[r2SCAN+U] monoclinic Bi2Mn13Al4Ge2O28 [C2/m]: formation energy of a surface O vacancy = 4.30 eV